According to HSE06 hybrid DFT, Vac_{C}–Vac_{Si} in 3C-silicon carbide (remark: v_Si can rearrange into a lower defect) has a pairing energy (positive = bound) for Vac_{C}⁺² + Vac_{Si}⁻¹ -> (Vac_{C}–Vac_{Si})⁺¹ of 3.24 eV, a pairing energy (positive = bound) for Vac_{C}⁺¹ + Vac_{Si}⁻¹ -> (Vac_{C}–Vac_{Si})⁰ of 3.86 eV and a pairing energy (positive = bound) for Vac_{C}⁰ + Vac_{Si}⁻¹ -> (Vac_{C}–Vac_{Si})⁻¹ of 3.57 eV. According to HSE06 hybrid DFT, Ag_{Zn}–Li_{Zn} in zinc oxide (remark: Li_Zn probably holds its hole too weakly here) has a pairing energy (positive = bound) for Fermi level in the middle of the gap of 0.06 eV and a pairing energy (positive = bound) for Fermi level at the conduction band minimum of -0.43 eV.